DFT results

BaSn2O3 (space group C2/c), Nd on Sn's site, in the growth that favours it most | r2SCAN with HSE06 band edges (remark: further charges may be stable) | formation energy with Fermi level at valence band top (charge +1): 0.53 eV
ordered Ge0.125Si0.875 (space group No. 215), N-for-Ge substitution (NGe), in the growth regime where the defect forms most readily | r2SCAN with HSE06 band edges | formation energy with Fermi level at valence band top (charge +1): 3.21 eV | formation energy with Fermi level at valence band top (charge 0): 3.98 eV | formation energy with Fermi level at valence band top (charge -1): 4.79 eV
normal spinel MgAl2O4, F-for-O substitution (FO), in the growth regime where the defect forms most readily | r2SCAN with HSE06 band edges (remark: further charges may be stable) | formation energy with Fermi level at valence band top (charge +1): -3.91 eV | formation energy with Fermi level at valence band top (charge -1): 10.01 eV
Sr3GeO5 (space group No. 130), N-for-O substitution (NO), 16g (0.16, 0.58, 0.4), in the defect's most favourable growth limit | r2SCAN with HSE06 band edges | formation energy with Fermi level at valence band top (charge +1): 1.75 eV | formation energy with Fermi level at valence band top (charge 0): 2.48 eV | formation energy with Fermi level at valence band top (charge -1): 3.95 eV
HfZrO4 (space group Cmmm), interstitial Zr, in the growth that favours it most | r2SCAN with HSE06 band edges (remark: further charges may be stable) | formation energy with Fermi level at valence band top (charge +4): -12.09 eV | formation energy with Fermi level at valence band top (charge +3): -8.55 eV | formation energy with Fermi level at valence band top (charge +2): -4.97 eV | formation energy with Fermi level at valence band top (charge +1): -0.57 eV | formation energy with Fermi level at valence band top (charge 0): 3.75 eV | formation energy with Fermi level at valence band top (charge -1): 8.39 eV
TeO2 (space group No. 43), C-for-O substitution (CO), in the growth regime where the defect forms most readily | r2SCAN with HSE06 band edges | formation energy with Fermi level at valence band top (charge +4): -3.18 eV | formation energy with Fermi level at valence band top (charge +3): -1.57 eV | formation energy with Fermi level at valence band top (charge +1): 2.88 eV | formation energy with Fermi level at valence band top (charge 0): 4.93 eV | formation energy with Fermi level at valence band top (charge -1): 7.92 eV | formation energy with Fermi level at valence band top (charge -2): 10.33 eV
AlVO4 (space group No. 2), N-for-O substitution (N_O), Wyckoff position 2i (0.16, 0.37, 0.67), at the chemical potential limit that most favours the defect | r2SCAN with HSE06 band edges (remark: further charges may be stable) | formation energy with Fermi level at valence band top (charge +3): 2.23 eV | formation energy with Fermi level at valence band top (charge +2): 1.88 eV | formation energy with Fermi level at valence band top (charge +1): 3.04 eV | formation energy with Fermi level at valence band top (charge 0): 4.04 eV | formation energy with Fermi level at valence band top (charge -1): 6.35 eV
CaAl4S7 (space group No. 31), S interstitial (S_i), in the growth regime where the defect forms most readily | r2SCAN with HSE06 band edges (remark: further charges may be stable) | formation energy with Fermi level at valence band top (charge +3): -1.38 eV | formation energy with Fermi level at valence band top (charge +2): -1.39 eV | formation energy with Fermi level at valence band top (charge +1): -0.04 eV | formation energy with Fermi level at valence band top (charge 0): 1.24 eV | formation energy with Fermi level at valence band top (charge -1): 4.26 eV | formation energy with Fermi level at valence band top (charge -2): 6.60 eV